Task: estimate the DFT (r2SCAN) result for TaBO4 (I41/amd).
Answer: self-trapped electron level depth 0.85 eV, self-trapping energy EST for electrons 0.31 eV and E_CBM − E_level for an electron self-trapped on tantalum 0.85 eV